{"formula": "Y₂OS₂", "sg": "C2/m", "xc": "r2SCAN", "compression modulus [GPa]": 67}
{"formula": "AuCuGa2Te2Se2", "sg": "C2", "xc": "SOGGA", "compression modulus [GPa]": 63}
{"formula": "Ga₃NiTi₂", "sg": "Pmm2", "xc": "r2SCAN", "compression modulus [GPa]": 137}
{"formula": "ordered Mg₀.₅Hg₀.₅Se", "sg": "I4̄2d", "xc": "r2SCAN", "compression modulus [GPa]": 49}
{"formula": "ZrScP₂", "sg": "P4/mmm", "xc": "PBEsol", "compression modulus [GPa]": 127}
{"formula": "ordered In₀.₂Ga₀.₈P", "sg": "R3m", "xc": "GFN1-xTB (tight binding)", "compression modulus [GPa]": 71}
{"formula": "FeRh2Ir8", "sg": "C2/m", "xc": "r2SCAN", "compression modulus [GPa]": 334}
{"formula": "ZnMn", "sg": "P4/mmm", "case": "on the lattice of MnAl", "xc": "MACE-MPA-0 (machine-learned potential)", "remark": "doubtful: it relaxed to a cell whose proportions differ from the given one's by over 8%", "compression modulus [GPa]": 121}
{"formula": "K2MnO3", "sg": "Cmcm", "xc": "r²SCAN+U", "compression modulus [GPa]": 63}
{"formula": "In₂Sr₈Ba", "sg": "C2/m", "xc": "r2SCAN", "compression modulus [GPa]": 14}
{"formula": "BaSrGeO4", "sg": "P212121", "xc": "r2SCAN", "compression modulus [GPa]": 79}
{"formula": "2H-WS₂", "sg": "P6₃/mmc", "xc": "r²SCAN+rVV10", "compression modulus [GPa]": 60, "measured": "bulk modulus 61 GPa"}
{"formula": "Bi₄SnSr₄", "sg": "P4̄3n", "xc": "r²SCAN+rVV10", "compression modulus [GPa]": 33}
{"formula": "ordered Ta₀.₇₅Nb₀.₂₅NO", "sg": "C2", "xc": "PBEsol", "compression modulus [GPa]": 210}
{"formula": "ZnRb₂Cl₂Br₂", "sg": "I4/mmm", "xc": "PBEsol", "compression modulus [GPa]": 20}
{"formula": "K2TlPO4", "sg": "Imm2", "xc": "MACE-MPA-0 (machine-learned potential)", "compression modulus [GPa]": 32}
{"formula": "UH₁₂C₈O₆", "sg": "P1̄", "xc": "r²SCAN+rVV10", "compression modulus [GPa]": 34}
{"formula": "Zr₄GeAs₇", "sg": "Pm", "xc": "r2SCAN", "compression modulus [GPa]": 117}
{"formula": "ordered ScRhTe₀.₇₅S₀.₂₅", "sg": "P4̄3m", "xc": "PET-OMat-S (machine-learned potential)", "compression modulus [GPa]": 117}
{"formula": "Hf₂ZrS₂Se₄", "sg": "P3̄m1", "xc": "rVV10", "compression modulus [GPa]": 37}
{"formula": "Tl2SiSe3", "sg": "P-1", "xc": "r²SCAN+rVV10", "compression modulus [GPa]": 22}
{"formula": "TiNb6Pt", "sg": "Amm2", "xc": "r2SCAN", "compression modulus [GPa]": 183}
{"formula": "ThSr₄O₄N", "sg": "I4/mmm", "xc": "r²SCAN+rVV10", "compression modulus [GPa]": 112}
{"formula": "Zn₆CoIr", "sg": "Pmm2", "xc": "r2SCAN", "compression modulus [GPa]": 148}